Simulation summary

Mn2IrS6 [P-1, No. 2]; HSE06 hybrid DFT; theoretical 1L band gap 0.73 eV
Hf2O [Pnnm, No. 58]; r2SCAN meta-GGA; average Bader volume of Hf 17.8 Å3; average Bader volume of O 10.1 Å3
Ba2PdO2F2 [I4/mmm, No. 139]; r2SCAN meta-GGA; dip position in the reflection spectrum 740 nm; reflectivity at the bottom of the spectral dip 5 %
Ti3Ta2NbMn6Ge5Si [Amm2, No. 38]; r2SCAN meta-GGA; largest atom-resolved magnetic moment 3.23 μ_B; spontaneous magnetization 0.70 T; abs(P(E_F)) 2 %; lowest energy among non-FM spin configurations, referenced to FM 54 meV per magnetic atom
Ba2SrO3 [Immm, No. 71]; DD-RSH-CAM with spin-orbit coupling; theoretical band gap E_g 4.82 eV
AgScSe2 [I-42d, No. 122]; MS2; effective mass of electrons 0.97 m0
RbHoSe2(10-14)/InGaAs2(100) [zincblende (110)] interface; r2SCAN+rVV10; interfacial work of separation 0.585 J m-2; shortest interfacial contact distance 2.73 Å; interface dipole (ID) -1.05 eV
Zn2O(TeO3) [P213, No. 198]; HSE06 hybrid DFT; net magnetic moment μ 0.00 μB/atom
amorphous MgAl2O4, H on O's site, mean over sites; r2SCAN meta-GGA (remark: the same calculation in HSE06 failed its lab check; a learned potential made the glass); (+1/0) donor level above the valence band 4.04 eV; (0/-1) acceptor level above the valence band 3.43 eV; (+1/-1) transition level above the valence band 3.73 eV
FePdTeO6 [C2, No. 5]; r2SCAN+U; atomic volume 11.3 Å³/atom
BaSr2AlO4F [I4/mcm, No. 140]; r2SCAN+D3(BJ)-ATM; reciprocal of the direction-averaged inverse hole effective mass 1.914 m0
TlPb2MnCl8 [P2/m, No. 10]; r2SCAN+U+rVV10; shortest Mn–Cl bond length 2.55 Å; shortest Tl–Cl bond length 2.79 Å; shortest Pb–Cl bond length 2.85 Å